{"formula": "(112)-oriented Os2Si3 surface", "sg": "P-4c2, no. 116", "xc": "r²SCAN", "surface energy [J/m2]": 2.26}
{"formula": "CuInSn2", "sg": "P4/mmm", "case": "(110) surface, 9.1 Å film", "xc": "HSEsol", "remark": "doubtful", "density of states within about 0.2 eV of the Fermi level [states/eV per atom]": 0.344}
{"formula": "ZrRhPdSn", "sg": "F-43m, no. 216", "xc": "r²SCAN", "reflectance (450 nm) [%]": 47, "reflectance (550 nm) [%]": 48, "reflectance (633 nm) [%]": 43, "reflectance (650 nm) [%]": 43}
{"formula": "TaCr3Al2C2", "sg": "P3m1, no. 156", "xc": "r²SCAN", "net moment [μB/atom]": 0.00}
{"formula": "Ca3WO5Cl2", "sg": "Pnma, no. 62", "xc": "HSE", "computed band gap [eV]": 5.04}
{"formula": "TiVAl2", "sg": "I4/mmm, no. 139", "xc": "r²SCAN", "computed band gap [eV]": 0.00}
{"formula": "Mn", "sg": "C2/m", "xc": "r2SCAN + SOC", "magnetic anisotropy constant [MJ/m³]": 0.52, "magnetic anisotropy energy [meV per magnetic atom]": 0.047}
{"formula": "Rb(O2)F2", "sg": "P-1, no. 2", "xc": "r2SCAN+rVV10", "field gradient Vzz (Rb) [×10²¹ V/m²]": -3.28, "field gradient's asymmetry (Rb)": 0.43, "quadrupole coupling size (Rb) [MHz]": 10.6, "highest NQR line (Rb) [MHz]": 5.45, "field gradient Vzz (O) [×10²¹ V/m²]": -13.4, "field gradient's asymmetry (O)": 0.61}